Calculated properties

- non-crystalline In₀.₅Hf₀.₃Ga₀.₂O₁.₆₅: r2SCAN+rVV10 (remark: a learned potential made the glass) vibrational entropy at room temperature 2.59 k_B per atom, energy of zero-point motion 64.2 meV/atom
- ZrNiGe (Pnma): PBEsol+DMFT electronic specific heat coefficient 1.695 mJ/(mol K²)
- monoclinic LiBe₃BO₅ (P2₁, no. 4): r2SCAN, harmonic, at constant volume molar heat capacity at constant volume at 298 K (harmonic, r²SCAN) 127 J/(mol K)
- cubic Sr₄P₂Se (Fd3̄m, no. 227): r2SCAN+rVV10 vibrational contribution to the entropy at 50 K 39.9 J/(mol K), vibrational contribution to the entropy at 100 K 106.4 J/(mol K), vibrational contribution to the entropy at 200 K 205.8 J/(mol K), vibrational contribution to the entropy at 298 K 270.9 J/(mol K), vibrational contribution to the entropy at 600 K 389.9 J/(mol K), vibrational contribution to the entropy at 1000 K 478.8 J/(mol K)